Computed values

| formula | space group | system | theory | average V–O nearest-neighbor distance [Å] | average Sc–O nearest-neighbor distance [Å] |
|---|---|---|---|---|---|
| LaV0.625Sc0.375O3 | P21/c, no. 14 | configurationally random alloy | r2SCAN+U | 2.03 | 2.08 |